We ran r²SCAN with HSE06 band edges on W vacancy in Li4WO5 in P-1 and found that its ZPL of the conduction-band-to-defect transition (initial charge state 0) is 2.78 eV and its classical nonradiative multiphonon (NMP) barrier for electron capture in charge state 0 is 0.00 eV. When monoclinic Be₅Se₂Te₃ in C2 (temperature: 300) is calculated with r2SCAN, the c-axis lattice thermal conductivity at 300 K from the Boltzmann transport equation with r2SCAN is 36.18 W/(m K) and the r2SCAN gain in phonon thermal conductivity at 300 K with all elements monoisotopic is 41.2 %. When rhombohedral Bi₂O₆RhZn in R3 is calculated with r2SCAN, the ωp is 1.18 eV, the Fermi velocity vF (rms) is 1.83 ×10⁵ m/s, the λ × ρ0 is 67.0 ×10⁻¹⁶ Ω m², the ħω_p,min is 0.82 eV, the plasma frequency along the direction where it is highest is 1.33 eV and the electrical resistivity times electron mean free path (ρ·λ) for transport along the best axis is 53.8 ×10⁻¹⁶ Ω m². When orthorhombic Ge₃HfRh₃Sc₂ in Amm2 is calculated with r2SCAN, the principal component of the electric field gradient at the scandium site is -0.61 ×10²¹ V/m², the EFG asymmetry parameter η at the Sc site is 0.11, the Sc quadrupolar coupling magnitude is 3.22 MHz, the highest ν_NQR(Sc) is 0.690 MHz, the principal component of the electric field gradient at the hafnium site is 2.79 ×10²¹ V/m² and the EFG asymmetry parameter η at the Hf site is 0.47.